Computed values

- BeN2Zr [P3m1, trigonal]: r2SCAN unit cell volume (4 atoms) 42.56 Å³, volume per atom 10.64 Å³
- InScGaB2N5 [Cm]: PBEsol unit cell volume 198.4 Å³, number of formula units Z 2, volume per atom 9.922 Å³
- α-InCl [P213]: r2SCAN+rVV10 unit cell volume 1793 Å³, number of atoms in the cell 64, volume per atom 28.01 Å³
- Ba15WP48 [P1]: r2SCAN+rVV10 volume of the unit cell 1585 Å³, number of atoms in the cell 64
- CuZnTeI [R3m]: r2SCAN+rVV10 unit cell volume (hexagonal axes) 331.7 Å³, number of atoms in the cell 12
- GeNNaO [Pmmn, orthorhombic]: MACE-MPA-0 (machine-learned potential) cell volume V 87.75 Å³, number of formula units Z 2, volume per atom 10.97 Å³
- wurtzite MgSe: PBEsol unit cell volume 104.6 Å³, number of atoms in the cell 4
- chalcopyrite As2SiZn: r2SCAN unit cell volume (16 atoms) 343.4 Å³
- CdHg2S2Te [Cmc2_1, orthorhombic]: r2SCAN+rVV10 unit cell volume 677.3 Å³, number of atoms in the cell 24, volume per atom 28.22 Å³
- As2BaPtRu [I4/mmm, tetragonal]: r2SCAN unit cell volume 435.2 Å³, number of atoms in the cell 20
- LaMo10Sc [I4/mmm, tetragonal]: r2SCAN unit-cell volume 408.3 Å³, number of formula units Z 2
- K2MnO4V [Pc, monoclinic]: r2SCAN+U unit cell volume (Z = 2) 261.0 Å³
- As2Na2NiRu [P4/nmm, tetragonal]: r2SCAN unit-cell volume 221.8 Å³, number of atoms in the cell 12, volume per atom 18.48 Å³
- MoCoNi2 [Cmcm]: r2SCAN volume of the unit cell 185.4 Å³, number of formula units Z 4
- Mg2MnVO4 [R-3m]: r2SCAN+U unit-cell volume (hexagonal axes) 237.8 Å³, number of formula units Z 3
- AlGaLuO6Sc [R3, rhombohedral]: SevenNet-0 (machine-learned potential) unit cell volume (hexagonal axes) 324.2 Å³, number of formula units Z 3
- O4SiSn [P2_1, monoclinic]: PBE cell volume V 199.3 Å³, number of formula units Z 2
- IrO5Sb2 [Pc, monoclinic]: r2SCAN+rVV10 unit cell volume (Z = 10) 994.4 Å³
- LiGaO2 [P4/mmm]: LDA volume of the conventional unit cell (Z = 1) 31.93 Å³
- AlGeLiO4 [Imma, orthorhombic]: r2SCAN volume of the unit cell 260.7 Å³, number of formula units Z 4
- AlB12Co2TiV3 [Imm2, orthorhombic]: r2SCAN unit-cell volume 300.6 Å³, number of formula units Z 2
- La2O2Te [I4/mmm]: HSE06+D3 volume of the unit cell 212.4 Å³, number of atoms in the cell 10
- FLaRuSi [P4/nmm, tetragonal]: r2SCAN conventional cell volume (Z = 2) 142.7 Å³
- Ge2Hf2Li [P4/mbm, tetragonal]: PBEsol unit-cell volume (Z = 2) 172.6 Å³, volume per atom 17.26 Å³